Compound, Symmetry, Method, Remark, Magnetic moment [μB/formula unit]
KGeClF2, P2_1/m, r2SCAN+rVV10, -, 0.00
Cr4NiGaS8, F-43m, DFT (PBEsol), other calculations of this phase find no net moment, 10.65